Simulation summary

Compound  Space group  Theory  Result
Ba3SrAu2O  C2/m  MACE-MPA-0 (machine-learned potential)  unit cell volume (Z = 2) 466.4 Å³
Cs3NiS3  C2/m  r²SCAN  unit cell volume 961.0 Å³; number of atoms in the cell 28
CoTi3Se6  R-3  r²SCAN  unit cell volume (hexagonal axes) 596.7 Å³; number of formula units Z 3
HfZrO4 (hafnium zirconate)  P-4m2  LAK  unit cell volume 68.76 Å³; number of atoms in the cell 6; volume per atom 11.46 Å³
Hg5S4Se  R3m  Stillinger-Weber (force field)  unit cell volume (hexagonal axes) 770.7 Å³; number of atoms in the cell 30
LiTiRhPb  F-43m  r2SCAN+rVV10  unit cell volume 254.1 Å³; number of formula units Z 4
Er2Cu2Pb  Cmmm  r²SCAN  unit cell volume 210.5 Å³; number of atoms in the cell 10
Al2PAs  P3m1  PET-OMat-S+D3(BJ) (machine-learned potential)  unit cell volume 85.85 Å³; number of atoms in the cell 4
KMgSb  P4/nmm  r2SCAN+rVV10  unit cell volume 188.3 Å³; number of formula units Z 2
ZrTi2N3  Immm  WC  unit cell volume (12 atoms) 123.6 Å³
Ta (elemental tantalum)  Pm-3n  revPBE  unit cell volume 151.4 Å³; number of atoms in the cell 8
BaPtZnGa2  I-4m2  PET-OMat-S (machine-learned potential)  unit cell volume 224.7 Å³; number of formula units Z 2